Simulation summary

- Bi3B5O12 in Pnma, no. 62, Ge substituting for B (Ge_B), 4c position, (x, y, z) = (0.2, 0.25, 0.99), growth chemical potentials minimizing the defect's E_form: r²SCAN+rVV10 with HSE06 band edges (remark: further charges may be stable) charge-state +1 formation energy (EF at the VB maximum) -1.49 eV
- Ga3O3(PO4) in R3m, no. 160, vanadium substituting for Ga, in the growth regime where the defect forms most readily: r²SCAN with HSE06 band edges charge-state +2 formation energy (EF at the VB maximum) -4.47 eV, charge-state +1 formation energy (EF at the VB maximum) -2.80 eV, charge-state -1 formation energy (EF at the VB maximum) 5.88 eV
- ZrOTe in P4/nmm, no. 129, Te-on-O antisite (Te_O), in the growth regime where the defect forms most readily: r²SCAN+rVV10 with HSE06 band edges (remark: further charges may be stable) charge-state 0 formation energy (EF at the VB maximum) 5.54 eV
- Sn2(SO4)3 in P-1, interstitial H, in the growth that favours it most: r²SCAN+rVV10 with HSE06 band edges (remark: further charges may be stable) charge-state +1 formation energy (EF at the VB maximum) -1.21 eV, charge-state 0 formation energy (EF at the VB maximum) 2.01 eV, charge-state -1 formation energy (EF at the VB maximum) 4.12 eV
- Mg2VN3 in Cmc21, no. 36, Ni substituting for Mg (Ni_Mg), in the growth regime where the defect forms most readily: r²SCAN with HSE06 band edges (remark: further charges may be stable) charge-state +4 formation energy (EF at the VB maximum) 1.72 eV, charge-state +3 formation energy (EF at the VB maximum) 1.46 eV, charge-state +2 formation energy (EF at the VB maximum) 0.76 eV, charge-state +1 formation energy (EF at the VB maximum) 0.89 eV, charge-state 0 formation energy (EF at the VB maximum) 2.01 eV, charge-state -1 formation energy (EF at the VB maximum) 4.50 eV
- ordered GeSe0.75S0.25 in P-1, no. 2, vanadium substituting for Ge, 2i, frac. coords. 0.24 0.62 0.62, growth conditions minimizing the defect's E_form: r²SCAN+rVV10 with HSE06 band edges charge-state +1 formation energy (EF at the VB maximum) 1.44 eV, charge-state 0 formation energy (EF at the VB maximum) 1.41 eV, charge-state -1 formation energy (EF at the VB maximum) 2.93 eV
- MgHg2Se3 in Imm2, no. 44, Al substituting for Mg (Al_Mg), in the growth regime where the defect forms most readily: r²SCAN+rVV10 with HSE06 band edges charge-state +1 formation energy (EF at the VB maximum) -0.97 eV, charge-state 0 formation energy (EF at the VB maximum) -0.01 eV
- X2 phase Y2SiO5, O-site vacancy (V_O), at (0.09, 0.5, 0.14), Wyckoff 8f, defect E_form minimized over allowed chemical potentials: r²SCAN with HSE06 band edges (remark: further charges may be stable) charge-state +2 formation energy (EF at the VB maximum) -6.00 eV, charge-state +1 formation energy (EF at the VB maximum) -2.00 eV, charge-state 0 formation energy (EF at the VB maximum) 1.24 eV, charge-state -1 formation energy (EF at the VB maximum) 7.29 eV, charge-state -2 formation energy (EF at the VB maximum) 13.75 eV